Simulation summary

According to r²SCAN+U, YBiFe2O6 (R3, rhombohedral) (T = 300 K) has a lattice contribution to the thermal conductivity of 3.8 W m-1 K-1, a monoisotopic lattice thermal conductivity of 3.8 W m-1 K-1, a lattice thermal conductivity κL for 100 nm grains of 2.5 W m-1 K-1, a phonon thermal diffusivity of 1.4 mm²/s, an isochoric heat capacity Cv of 2.80 MJ/(m³ K) and a heat-capacity-weighted anharmonic linewidth (% of frequency) of 3.8.

At the DFT-r2SCAN level, Ca2TiO4 (Fddd, orthorhombic) (T = 600 K) shows a lattice contribution to the thermal conductivity of 2.9 W m-1 K-1, a monoisotopic lattice thermal conductivity of 2.9 W m-1 K-1, a lattice thermal conductivity κL for 100 nm grains of 2.5 W m-1 K-1, a phonon thermal diffusivity of 1.1 mm²/s, an isochoric heat capacity Cv of 2.68 MJ/(m³ K) and a heat-capacity-weighted anharmonic linewidth (% of frequency) of 6.0.

According to DFT-r2SCAN, Cu2InAlSe3S (P1) (at 300 K) has a lattice contribution to the thermal conductivity of 4.8 W m-1 K-1, a monoisotopic lattice thermal conductivity of 4.9 W m-1 K-1, a lattice thermal conductivity κL for 100 nm grains of 2.0 W m-1 K-1, a phonon thermal diffusivity of 2.8 mm²/s, an isochoric heat capacity Cv of 1.73 MJ/(m³ K) and a heat-capacity-weighted anharmonic linewidth (% of frequency) of 2.8.

At the r²SCAN+U level, Ni5O6 (C2/m, monoclinic) (T = 600 K) shows a lattice thermal conductivity along the a axis of 5.6 W m-1 K-1, a lattice thermal conductivity along [010] of 5.7 W m-1 K-1 and a c-axis phonon thermal conductivity kph of 5.5 W m-1 K-1.

At the DFT-r2SCAN level, SrZr(PO4)2 (P-1, triclinic) (T = 600 K) shows a lattice contribution to the thermal conductivity of 1.2 W m-1 K-1, a monoisotopic lattice thermal conductivity of 1.2 W m-1 K-1, a lattice thermal conductivity κL for 100 nm grains of 1.2 W m-1 K-1, a phonon thermal diffusivity of 0.45 mm²/s, an isochoric heat capacity Cv of 2.75 MJ/(m³ K) and a heat-capacity-weighted anharmonic linewidth (% of frequency) of 6.6.

At the DFT-r2SCAN level, Cd3BeO4 (Pmn21, orthorhombic) (T = 600 K) shows a lattice contribution to the thermal conductivity of 2.3 W m-1 K-1, a monoisotopic lattice thermal conductivity of 2.4 W m-1 K-1, a lattice thermal conductivity κL for 100 nm grains of 1.9 W m-1 K-1, a phonon thermal diffusivity of 0.80 mm²/s, an isochoric heat capacity Cv of 2.93 MJ/(m³ K) and a heat-capacity-weighted anharmonic linewidth (% of frequency) of 4.7.

According to DFT-r2SCAN, CaBi(BO3)2 (R-3, rhombohedral) (T = 600 K) has a lattice contribution to the thermal conductivity of 2.0 W m-1 K-1, a monoisotopic lattice thermal conductivity of 2.0 W m-1 K-1, a lattice thermal conductivity κL for 100 nm grains of 1.7 W m-1 K-1, a phonon thermal diffusivity of 0.67 mm²/s, an isochoric heat capacity Cv of 2.95 MJ/(m³ K) and a heat-capacity-weighted anharmonic linewidth (% of frequency) of 5.1.

According to DFT-r2SCAN, CeCrS3 (Pnma, orthorhombic) (T = 600 K) has a lattice thermal conductivity along the a axis of 1.4 W m-1 K-1, a lattice thermal conductivity along [010] of 3.8 W m-1 K-1 and a c-axis phonon thermal conductivity kph of 1.6 W m-1 K-1.

According to r²SCAN+U, MnV3O8 (Cm) (at 300 K) has a lattice contribution to the thermal conductivity of 4.6 W m-1 K-1, a monoisotopic lattice thermal conductivity of 4.6 W m-1 K-1, a lattice thermal conductivity κL for 100 nm grains of 3.3 W m-1 K-1, a phonon thermal diffusivity of 1.7 mm²/s, an isochoric heat capacity Cv of 2.70 MJ/(m³ K) and a heat-capacity-weighted anharmonic linewidth (% of frequency) of 3.3.

According to r²SCAN+U+rVV10, BaCrSn2F8 (P-1, triclinic) (T = 300 K) has a lattice thermal conductivity along the a axis of 1.6 W m-1 K-1, a lattice thermal conductivity along [010] of 1.3 W m-1 K-1 and a c-axis phonon thermal conductivity kph of 1.4 W m-1 K-1.

At the DFT-r2SCAN level, Pd2B (Pnnm, orthorhombic) (T = 600 K) (remark: metallic, and in good metals electrons carry most of the heat; by r2SCAN, their part is 65 W/(m K) at 300 K; the lattice part leaves out scattering by electrons, so may be too high) shows a lattice contribution to the thermal conductivity of 2.2 W m-1 K-1, a monoisotopic lattice thermal conductivity of 2.2 W m-1 K-1, a lattice thermal conductivity κL for 100 nm grains of 1.9 W m-1 K-1, a phonon thermal diffusivity of 0.69 mm²/s, an isochoric heat capacity Cv of 3.11 MJ/(m³ K) and a heat-capacity-weighted anharmonic linewidth (% of frequency) of 7.3.

According to DFT-r2SCAN, LaTaN3 (Cm, monoclinic) (T = 600 K) has a lattice contribution to the thermal conductivity of 3.7 W m-1 K-1, a monoisotopic lattice thermal conductivity of 3.7 W m-1 K-1, a lattice thermal conductivity κL for 100 nm grains of 2.9 W m-1 K-1, a phonon thermal diffusivity of 1.3 mm²/s, an isochoric heat capacity Cv of 2.80 MJ/(m³ K) and a heat-capacity-weighted anharmonic linewidth (% of frequency) of 3.2.